formula; symmetry; method; result
Sr3Pt; Cmcm; r2SCAN+rVV10; "unit cell volume 598.4 Å³; number of formula units Z 4"
Mo₄Cr₉; R-3m; HSEsol; "unit cell volume (hexagonal axes) 482.5 Å³; number of atoms in the cell 39"
FeH2C8O8F12; P-1; r2SCAN+U+rVV10; "unit cell volume 731.6 Å³; number of atoms in the cell 62"
Na₂YScTe₄; P2/m; HSE06; unit cell volume (8 atoms) 242.4 Å³
Cr₃Co₄Si; I4/mmm; GGA-PBEsol; "unit cell volume (16 atoms) 175.1 Å³; volume per atom 10.95 Å³"
HfZrSi4C6; Cm; PET-OMat-S (machine-learned potential); "unit cell volume 293.7 Å³; number of formula units Z 2"
BeBr2; P3121; r²SCAN; "unit cell volume 231.1 Å³; number of atoms in the cell 9"
VNb₂Mo₄; R3m; r²SCAN; unit cell volume (hexagonal axes, 21 atoms) 344.3 Å³
NaSc(SeO₃)₂; Pnma; B3LYP; "unit cell volume 602.0 Å³; number of atoms in the cell 40; volume per atom 15.05 Å³"
LaWB₄; Cmmm; PET-MAD-S 1.6 (machine-learned potential); "unit cell volume 274.1 Å³; number of formula units Z 4"
SrBi₂O₄; C2/m; HSE06+D3; "unit cell volume 481.0 Å³; number of atoms in the cell 28"
Na₂AgBiS₄; P2; PET-OMAD-S (machine-learned potential); "unit cell volume (16 atoms) 344.6 Å³; volume per atom 21.54 Å³"